First-principles data

NbMn4Zn (F-43m) by DFT-r2SCAN -> average Bader charge of Nb 0.82 e, average Bader charge of Mn -0.19 e, average Bader charge of Zn -0.07 e
TiNi4Al3 (P4/mmm) by DFT-r2SCAN -> average Bader charge of Ti 1.42 e, average Bader charge of Ni -1.65 e, average Bader charge of Al 1.73 e
triclinic CsGe2SbCl8 (P-1, no. 2) by r²SCAN+rVV10 -> average Bader charge of Cs 0.89 e, average Bader charge of Ge 1.15 e, average Bader charge of Sb 1.69 e, average Bader charge of Cl -0.61 e
TlCeNbO5 (C2/c) by DFT-r2SCAN -> average Bader charge of Tl 0.80 e, average Bader charge of Ce 2.44 e, average Bader charge of Nb 2.70 e, average Bader charge of O -1.19 e
triclinic BaBiO(AsO4) (P-1, no. 2) by DFT-r2SCAN -> average Bader charge of Ba 1.66 e, average Bader charge of Bi 1.94 e, average Bader charge of As 2.79 e, average Bader charge of O -1.28 e
BaCaPt4 (F-43m) by DFT-r2SCAN -> average Bader charge of Ba 1.21 e, average Bader charge of Ca 1.44 e, average Bader charge of Pt -0.66 e
monoclinic GeNbTe6 (C2/m, no. 12) by r²SCAN+rVV10 -> average Bader charge of Ge 0.25 e, average Bader charge of Nb 1.28 e, average Bader charge of Te -0.26 e
tetragonal YInV2O8 (I-4m2, no. 119) by DFT-r2SCAN -> average Bader charge of Y 2.30 e, average Bader charge of In 2.11 e, average Bader charge of V 2.27 e, average Bader charge of O -1.12 e
Zr2ZnIn3 (Cmmm) by DFT-r2SCAN -> average Bader charge of Zr 1.09 e, average Bader charge of Zn -0.41 e, average Bader charge of In -0.59 e
orthorhombic TaNb2B4 (Immm, no. 71) by DFT-r2SCAN -> average Bader charge of Ta 1.56 e, average Bader charge of Nb 1.07 e, average Bader charge of B -0.93 e
orthorhombic CeY2Pb7 (Cmmm, no. 65) by DFT-r2SCAN -> average Bader charge of Ce 1.33 e, average Bader charge of Y 1.53 e, average Bader charge of Pb -0.63 e
orthorhombic YPd2Au3 (Imm2, no. 44) by DFT-r2SCAN -> average Bader charge of Y 1.90 e, average Bader charge of Pd -0.30 e, average Bader charge of Au -0.43 e
rhombohedral La3Ni2Zn7 (R-3m, no. 166) by DFT-r2SCAN -> average Bader charge of La 1.16 e, average Bader charge of Ni -0.48 e, average Bader charge of Zn -0.36 e
BaMn2O(PO4)2 (C2) by r²SCAN+U -> average Bader charge of Ba 1.72 e, average Bader charge of Mn 1.86 e, average Bader charge of P 3.86 e, average Bader charge of O -1.46 e
rhombohedral La6NiIr2Pt (R3, no. 146) by DFT-r2SCAN -> average Bader charge of La 1.19 e, average Bader charge of Ni -1.41 e, average Bader charge of Ir -1.97 e, average Bader charge of Pt -1.76 e
orthorhombic Rb2NaAlAs2 (Ibam, no. 72) by r²SCAN+rVV10 -> average Bader charge of Rb 0.72 e, average Bader charge of Na 0.79 e, average Bader charge of Al 1.93 e, average Bader charge of As -2.09 e
C11H8Cl2CuN2O (P-1) by r²SCAN+rVV10 -> average Bader charge of N -1.31 e, average Bader charge of H 0.11 e, average Bader charge of Cu 1.06 e, average Bader charge of C 0.28 e, average Bader charge of O -1.17 e, average Bader charge of Cl -0.63 e
KLiCu2Cl4 (I222) by r²SCAN+rVV10 -> average Bader charge of K 0.86 e, average Bader charge of Li 0.90 e, average Bader charge of Cu 0.56 e, average Bader charge of Cl -0.72 e
NaLiRhF5 (C2/c) by DFT-r2SCAN -> average Bader charge of Na 0.92 e, average Bader charge of Li 0.91 e, average Bader charge of Rh 1.68 e, average Bader charge of F -0.70 e
orthorhombic Bi3GaS6 (Cmc21, no. 36) by r²SCAN+rVV10 -> average Bader charge of Bi 1.44 e, average Bader charge of Ga 1.30 e, average Bader charge of S -0.94 e
Y6Zn2In (Immm) by DFT-r2SCAN -> average Bader charge of Y 1.09 e, average Bader charge of Zn -2.00 e, average Bader charge of In -2.51 e
LaNiZnSn2 (P4/nmm) by DFT-r2SCAN -> average Bader charge of La 1.49 e, average Bader charge of Ni -0.66 e, average Bader charge of Zn -0.12 e, average Bader charge of Sn -0.35 e
Sr2Mg4Sn3Ge (P-4m2) by DFT-r2SCAN -> average Bader charge of Sr 1.39 e, average Bader charge of Mg 1.47 e, average Bader charge of Sn -2.37 e, average Bader charge of Ge -1.55 e
trigonal BaCaZn2Ge2 (P-3m1, no. 164) by DFT-r2SCAN -> average Bader charge of Ba 1.25 e, average Bader charge of Ca 1.41 e, average Bader charge of Zn -0.10 e, average Bader charge of Ge -1.23 e